Computed values

HSE06 hybrid DFT run on Sr₃P₆O₆N₈ [P3̄], V_{O} defect finished: ε(2+/1+) − Ev = 0.68 eV, Ec − ε(2+/1+) = 5.33 eV, ε(1+/0) − Ev = 1.11 eV, donor ionization energy (1+/0) = 4.90 eV
HSE06 hybrid DFT run on lammerite-β (copper arsenate) [P2₁/c] finished: theoretical VBM–CBM gap = 3.60 eV
r2SCAN meta-GGA run on NpLiAsO [P4/nmm] finished: magnetic moment at the Np site = 2.80 Bohr magnetons, magnetic moment at the As site = -0.13 Bohr magnetons, magnetic moment at the O site = -0.05 Bohr magnetons
r²SCAN+U run on Np₂AcRb₃O₉ [P3̄m1] finished: distance to the convex hull = 26 meV per atom, mass density = 7.05 g/cc